Calculated properties

Formula  Symmetry  Case  Method  Remark  Result
D019 Mg3Cd  -  -  vdW-DF3-opt2  -  mean atomic volume 21.4 Å^3/atom
AuAsO4  I-4, No. 82  -  r²SCAN  signs depend on the cell's orientation  clamped-ion electro-optic coefficient r51 3.05 pm/V; clamped-ion electro-optic coefficient r41 -3.72 pm/V; clamped-ion electro-optic coefficient r13 1.85 pm/V; clamped-ion electro-optic coefficient r63 -2.26 pm/V
GaAl4Sb5  Cm, No. 8  -  GGA-PBEsol  -  mean atomic volume 29.1 Å^3/atom
CeNiAl2  Cmcm, No. 63  -  DFT-LDA  -  mean density of states in a window of roughly ±0.2 eV centred on E_F 2.043 states/eV per atom; spin polarization P close to the Fermi level 59.38 %; maximum spin magnetic moment on a single atom 0.422 Bohr magnetons
MgLuNO  P4/mmm, No. 123  -  DFT-LDA  -  lowest optical-branch frequency at the BZ center (negative for an imaginary mode) 153.6 1/cm
MgZnMn2O6  R3, No. 146  absolute temperature 300 K  r²SCAN+U  -  κ_L along a 13 W/m·K; κ_L along b 13 W/m·K; c-axis lattice thermal conductivity 8.8 W/m·K
MgBeSi2As4  I-4, No. 82  electron transport  HSE06 + SOC  -  thermoelectric power at 600 K and a carrier density of 1e+18 cm⁻³ -528 μV/K; thermoelectric power at 600 K and a carrier density of 1e+19 cm⁻³ -337 μV/K; thermoelectric power at 600 K and a carrier density of 1e+20 cm⁻³ -185 μV/K; thermoelectric power at 600 K and a carrier density of 1e+21 cm⁻³ -82 μV/K
TlS2IO8  C2/m  -  r²SCAN  -  average Bader volume per Tl atom 30.0 Å³; average Bader volume per S atom 3.8 Å³; average Bader volume per I atom 25.9 Å³; average Bader volume per O atom 16.8 Å³
La2CoNi3Si4  P-4m2, No. 115  -  r²SCAN  -  magnitude of the Co quadrupole coupling constant 37.7 MHz; Co NQR frequency ν_NQR (highest line) 8.08 MHz
InGa5P3As3  P3m1, No. 156  neutral vacant Ga site (site 5 of 5), cell size N_atoms = 36  r²SCAN+D3(BJ)  -  calculated energy of the lowest unoccupied state relative to the highest occupied state 0.000 eV
Sc3InO  Pmmm  -  r²SCAN  -  modulus of rigidity 48.9 GPa; modulus of elasticity 125 GPa; Poisson's ratio σ 0.28; ρ 4.90 g cm⁻³; bulk modulus under hydrostatic loading 94.4 GPa; universal elastic anisotropy (A_U) 2.8
CaPtAgGa2  P4/nmm, No. 129  -  r²SCAN  -  Ca 3d partial density of states at the Fermi level per eV per Ca atom 0.45; Pt 5d partial density of states at the Fermi level per eV per Pt atom 0.28; Ag 4d partial density of states at the Fermi level per eV per Ag atom 0.074; Ga 4s partial density of states at the Fermi level per eV per Ga atom 0.054; Ga 4p partial density of states at the Fermi level per eV per Ga atom 0.62
åkermanite-type Sr2CuSi2O7  -  -  r²SCAN  -  elastic stiffness constant C11 169 GPa; elastic stiffness constant C12 83.1 GPa; elastic stiffness constant C13 58.8 GPa; elastic stiffness constant C33 139 GPa; elastic stiffness constant C44 36.3 GPa; elastic stiffness constant C66 58.3 GPa
Sr2RhRuO8  P1, No. 1  -  r²SCAN  -  energy above the hull (EAH) 117 meV atom⁻¹; energy of cohesion 4.75 eV/atom; ρ 4.84 g cm⁻³
NaCl-type AgI (221) surface  -  -  r²SCAN  perhaps lowered by a distortion  surface energy 0.09 J/m2
Cu2O(110)/CoCr2O4(110)  -  -  r²SCAN+rVV10  -  d_min (film–substrate) 1.88 Å